{"compound": "Pt7Ge3Si", "space_group": "P-6m2", "method": "hybrid DFT (HSE06)", "formation enthalpy [eV/atom]": -0.44}
{"compound": "intermetallic ScPt2Zn", "space_group": "I4/mmm", "method": "DFT (r2SCAN)", "formation enthalpy [eV/atom]": -1.05}
{"compound": "potassium silver bromide (K2AgBr7)", "space_group": "I4/mmm", "method": "DFT (LDA)", "formation enthalpy [eV/atom]": -1.10}
{"compound": "intermetallic Sc5Ni4Al", "space_group": "P4/mmm", "method": "DFT (r2SCAN)", "formation enthalpy [eV/atom]": -0.47}
{"compound": "La2Cr2Si2N", "space_group": "C2/m", "method": "DFT (r2SCAN)", "formation enthalpy [eV/atom]": -0.78}
{"compound": "strontium gold tin sulfide (SrAu2SnS4)", "space_group": "I222", "method": "r²SCAN+rVV10", "formation enthalpy [eV/atom]": -0.80}
{"compound": "Y3ZnIn2Al3", "space_group": "P-62m", "method": "optPBE-vdW", "formation enthalpy [eV/atom]": -0.45}
{"compound": "intermetallic Fe4Pt5Ni4", "space_group": "I4/m", "method": "PET-OMat-S (machine-learned potential)", "formation enthalpy [eV/atom]": -0.15}
{"compound": "TiSi3C4", "space_group": "P-4m2", "method": "WC", "remark": "doubtful: it includes the strain energy of another functional's geometry", "formation enthalpy [eV/atom]": -0.17}
{"compound": "AgCuIn2Sn2S8", "space_group": "Imm2", "method": "DFT (r2SCAN)", "formation enthalpy [eV/atom]": -0.57}
{"compound": "intermetallic YAgGa2Al2", "space_group": "P-3m1", "method": "DFT (r2SCAN)", "formation enthalpy [eV/atom]": -0.34}
{"compound": "PtTeO3", "space_group": "P21/m", "method": "vdW-DF-cx", "formation enthalpy [eV/atom]": -0.70}